DFT-PBEsol run on O'3-NaNiO2 [C2/m], -1.5% biaxial strain in the (001) plane finished: magnetic moment = 0.2 μB per atom
DFT-PBEsol run on InNi2U2 [P4/mbm], (001)-plane biaxial strain: +1.6% finished: magnetic moment = 0.4 μB per atom
DFT-r2SCAN run on Pd8Er3Sb4 [Fm-3m] (remark: 4f moments left out) finished: magnetic moment = 0.0 μB per atom
DFT-r2SCAN run on AlCr2B6 [P6/mmm] finished: magnetic moment = 0.4 μB per atom
DFT-r2SCAN run on ZnCoZr4 [P4/mcc] finished: magnetic moment = 0.1 μB per atom
DFT-r2SCAN run on Ga2ZnRh4Cr [P4/mmm] finished: magnetic moment = 0.0 μB per atom
DFT-PBEsol run on Sn2ZnIr2 [Pmmn] finished: magnetic moment = 0.0 μB per atom
DFT-r2SCAN run on InGd3O6 [Cmc21] finished: magnetic moment = 0.0 μB per atom
DFT (LDA) run on CrTi2N3 [I4/mmm], (001)-plane biaxial strain: -1.5% finished: magnetic moment = 0.3 μB per atom
DFT-r2SCAN run on GeNb3O6 [P63/mcm] finished: magnetic moment = 0.0 μB per atom
DFT-PBEsol run on SrCuF4 [I4/mcm] finished: magnetic moment = 0.2 μB per atom
vdW-DF2 run on C10H6Cl2CuI4N2 [P-1] finished: magnetic moment = 0.0 μB per atom